[r²SCAN] AgCu₂F₆ (C2/m, monoclinic), at 300 K: ω at 50% κ_ph accumulation (100 nm grains) = 58 cm-1, ω at 90% κ_ph accumulation (100 nm grains) = 184 cm-1
[r²SCAN] Zn3FeCr8S16 (R3m), at 300 K: ω at 50% κ_ph accumulation (100 nm grains) = 77 cm-1, ω at 90% κ_ph accumulation (100 nm grains) = 172 cm-1
[r2SCAN+U] Ga₂CrMoO₆ (C2/c, monoclinic), at 300 K: ω at 50% κ_ph accumulation (100 nm grains) = 99 cm-1, ω at 90% κ_ph accumulation (100 nm grains) = 237 cm-1
[r²SCAN] LaAu3Sc4O12 (Im-3), at 600 K: ω at 50% κ_ph accumulation (100 nm grains) = 82 cm-1, ω at 90% κ_ph accumulation (100 nm grains) = 247 cm-1
[r²SCAN] Bi2W3O10(TeO3)2 (C2/c), at 600 K: ω at 50% κ_ph accumulation (100 nm grains) = 57 cm-1, ω at 90% κ_ph accumulation (100 nm grains) = 481 cm-1
[r2SCAN+rVV10] Zn2In2S5 (P63mc), at 600 K: ω at 50% κ_ph accumulation (100 nm grains) = 58 cm-1, ω at 90% κ_ph accumulation (100 nm grains) = 112 cm-1
[r2SCAN+U] Ba2La2Mn4O11 (Cmmm), at 300 K: ω at 50% κ_ph accumulation (100 nm grains) = 75 cm-1, ω at 90% κ_ph accumulation (100 nm grains) = 323 cm-1
[r2SCAN+U] Ni₂MnSnO₆ (R3, rhombohedral), at 300 K: ω at 50% κ_ph accumulation (100 nm grains) = 102 cm-1, ω at 90% κ_ph accumulation (100 nm grains) = 224 cm-1
[r²SCAN] BaAg₂SnS₄ (I222, orthorhombic), at 300 K: ω at 50% κ_ph accumulation (100 nm grains) = 30 cm-1, ω at 90% κ_ph accumulation (100 nm grains) = 172 cm-1
[r²SCAN] Cr₃Se₃S (Cm, monoclinic), at 300 K: ω at 50% κ_ph accumulation (100 nm grains) = 76 cm-1, ω at 90% κ_ph accumulation (100 nm grains) = 141 cm-1
[r²SCAN] Zr₂Pt₂GaSb (I4̄2d, tetragonal), at 300 K: ω at 50% κ_ph accumulation (100 nm grains) = 77 cm-1, ω at 90% κ_ph accumulation (100 nm grains) = 144 cm-1
[r2SCAN+U] YFeTeO6 (P-31c), at 300 K: ω at 50% κ_ph accumulation (100 nm grains) = 89 cm-1, ω at 90% κ_ph accumulation (100 nm grains) = 225 cm-1
[r²SCAN] Be₂SnGeP₄ (I4̄, tetragonal), at 300 K: ω at 50% κ_ph accumulation (100 nm grains) = 89 cm-1, ω at 90% κ_ph accumulation (100 nm grains) = 259 cm-1
[r²SCAN] Ca₃In₂P₄ (Pnnm, orthorhombic), at 300 K: ω at 50% κ_ph accumulation (100 nm grains) = 55 cm-1, ω at 90% κ_ph accumulation (100 nm grains) = 216 cm-1